Calculated properties

Calculations on monoclinic Li₃TaO₄ (001)/cubic SrF₂ (110) with r2SCAN+rVV10 with HSE06 band edges yield a barrier height for holes going from Li₃TaO₄ to SrF₂ of 2.50 eV and a barrier height for electrons going from SrF₂ to Li₃TaO₄ of -0.41 eV.
Calculations on n-type conduction in ordered In₀.₂₅Al₀.₇₅As (space group P4̄3m, No. 215) with HSE06 with spin–orbit coupling yield a peak τ-scaled power factor σS²/τ at 300 K under the constraint abs(S) ≥ 100 μV K⁻¹ of 9.8 ×10¹⁰ W/(m K² s) and a peak τ-scaled power factor σS²/τ at 600 K under the constraint abs(S) ≥ 100 μV K⁻¹ of 37 ×10¹⁰ W/(m K² s).
Calculations on Ba₂PdGe₆ (space group P3̄m1, No. 164) with r2SCAN yield a modulus of rigidity of 22.5 GPa, a Young's modulus of 56.3 GPa, a Poisson's coefficient ν of 0.25, a density of 6.20 g/cc, a bulk modulus under hydrostatic loading of 34.8 GPa and an A^U of 0.81.
With r2SCAN, we obtain for Y₄Ir₇Si₆ (space group Im3̄m, No. 229) a volume of 16.6 Å³ per atom.
Calculations on substitutional La on the Th site (La(Th)) in dithorium oxide phosphate (space group Cmce, No. 64) (in the growth that favours it most) with r2SCAN with HSE06 band edges yield an E_f(q = +2, EF = E_VBM) of 1.28 eV, an E_f(q = 0, EF = E_VBM) of 2.52 eV and an E_f(q = -1, EF = E_VBM) of 3.94 eV.
Calculations on inverse Heusler Mn₂CoSi (space group F4̄3m, No. 216) with r2SCAN yield an imaginary part of the interband dielectric function at 0.5 eV of 18, an imaginary part of the interband dielectric function at 0.75 eV of 10, an imaginary part of the interband dielectric function at 1 eV of 14, an imaginary part of the interband dielectric function at 1.25 eV of 18, an imaginary part of the interband dielectric function at 1.5 eV of 16 and an imaginary part of the interband dielectric function at 2 eV of 19.
Calculations on YBrCl2 (space group C2/m) with r2SCAN+rVV10 yield a hole effective mass at 5° from [101] of 0.85 m₀, a hole effective mass along b of 3.1 m₀ and a mh* along [101̄] of 5.4 m₀.
With r2SCAN, we obtain for NaCeAgS₃ (space group P2₁/m, No. 11) a b-axis electron effective mass of 44 m₀.
With r2SCAN, we obtain for Pt₂Cu₃Zn₆ (space group P1, No. 1) a real part ε1 of the complex permittivity for 633 nm light of -14 and an imaginary permittivity ε″ at 633 nm of 12.
With r2SCAN, we obtain for CsKAg2Te2 (space group P-3m1) (on the lattice of CsKNa2Te2) a lowest optical phonon frequency at Γ (imaginary shown as negative) of 22.23 cm⁻¹.
With r2SCAN+rVV10, we obtain for the In (001)/single-layer MoS₂ contact an unrelaxed work of adhesion of 0.427 J m-2, an out-of-plane spacing between the 2D layer and the electrode of 3.10 angstrom, a contact work function of 4.08 eV and a change in vacuum level upon adsorption of the 2D material of 0.517 eV.
With PET-OMat-S (machine-learned potential), we obtain for L10 VPt (+2% uniaxial strain along [001], other dimensions held) a lowest optical phonon frequency at Γ (imaginary shown as negative) of 153.3 cm⁻¹.
With PBEsol, we obtain for Zr₂AgAl (space group P4/mmm, No. 123) a lowest optical phonon frequency at Γ (imaginary shown as negative) of 114.5 cm⁻¹.
With HSE06, we obtain for substitutional Cd on the Al site (Cd(Al)) in monoclinic aluminum niobate (1 in 6) a calculated maximum gap around the Fermi energy of 3.168 eV, a calculated gap between the highest occupied and lowest unoccupied levels of 1.743 eV, a total spin magnetic moment of the cell of 1 Bohr magnetons and a max. atomic spin moment ms of 0.672 Bohr magnetons.
Calculations on HfTaC (011) (space group Pnma, No. 62) with r2SCAN yield an E_surf of 2.59 J m-2.
Calculations on LaPd₂Al₈ (space group C2/m, No. 12) with r2SCAN yield a real part ε1 of the complex permittivity for 633 nm light of -3.0 and an imaginary permittivity ε″ at 633 nm of 26.
Calculations on YMgTiS₄ (space group Imma, No. 74) with HSE06 yield a max abs(m) in Ti atomic spheres of 0.81 Bohr magnetons.
With r2SCAN, we obtain for Ga₃Sn₅ (space group P4/mmm, No. 123) a resistivity–mean free path product along the worst axis of 7.18 ×10⁻¹⁶ Ω m².
With r2SCAN, we obtain for Ba₂W₂N₅ (space group C2/m, No. 12) a volume of 16.9 Å³ per atom.
With r2SCAN+rVV10, we obtain for the InSe (0001) [P6̄m2]/orthorhombic Au₂O₃ (010) interface a work of separation W_sep of 0.64 J m-2, a minimum atom–atom distance between film and substrate of 2.47 angstrom and an interface dipole (ID) of -1.59 eV.
With r2SCAN, we obtain for BeHgSi₂As₄ (space group I4̄, No. 82) a formation energy from the elements of -0.13 eV per atom.
With r2SCAN+U, we obtain for Tl₂CaFeF₆ (space group I4/mmm, No. 139) an electron effective mass for density of states calculations of 0.43 m₀, an effective DOS Nc (T = 300 K) of 7e+18 cm^-3, a gap to the next-higher conduction band in the same spin channel of 1.08 eV, an energy offset to the CBM of the other spin channel of 0.05 eV, an effective mass (holes) of 38 m₀ and a mdh* of 17 m₀.
Calculations on CsReCl₆ (112̄0) (space group R3̄, No. 148) (9.3 Å film) with HSE06 yield a surface ionisation energy of 7.28 eV.
Calculations on Sc2MnAlC (space group P4/mmm) with r2SCAN yield a number of 2p electrons per carbon atom in filled states of 3.6 and an EF-referenced center of mass of the occupied C 2p partial DOS of -3.19 eV.
Calculations on Ba₂NbMoO₆ (space group Fm3̄m, No. 225) (at 10 GPa) with r2SCAN (remark: not the ground state; doubtful) yield a max. atomic spin moment ms of 1.357 Bohr magnetons.
Calculations on Tl₆MoO₁₂ (space group R3̄, No. 148) with r2SCAN (remark: without LO-TO splitting) yield a highest phonon wavenumber at q = 0 (without LO–TO splitting) of 761 cm⁻¹.
With r2SCAN+rVV10, we obtain for K2PbZrTe4 (space group P2/m) a formation energy from the elements of -1.03 eV per atom.
Calculations on MoSbO₄ (space group P4̄2₁m, No. 113) with HSE06 yield a highest magnetic moment on any atom of 0.44 Bohr magnetons, a magnetization of 0.00 T and an energy of the lowest non-ferromagnetic order relative to the ferromagnetic state of -20 meV per magnetic atom.
With PBE+D3, we obtain for KAg₂PS₄ (space group I4̄2m, No. 121) a formation energy from the elements of -0.51 eV per atom.
Calculations on CrO(PO₄) (space group Cc, No. 9) with HSE06 yield a max abs(m) in Cr atomic spheres of 0.86 Bohr magnetons and a max abs(m) in O atomic spheres of 0.22 Bohr magnetons.
Calculations on Sr2Cu2CoO2Se2 (space group I4/mmm) with r2SCAN yield a log-log slope of magnetic moment versus volume of 0.06 and a bulk modulus under hydrostatic loading of 77.6 GPa.
Calculations on Sr₂PdAuAs₂ (space group P6̄m2, No. 187) with r2SCAN yield an imaginary part of the interband dielectric function at 0.5 eV of 0.15, an imaginary part of the interband dielectric function at 0.75 eV of 11, an imaginary part of the interband dielectric function at 1 eV of 16, an imaginary part of the interband dielectric function at 1.25 eV of 8.4, an imaginary part of the interband dielectric function at 1.5 eV of 5.0 and an imaginary part of the interband dielectric function at 2 eV of 7.1.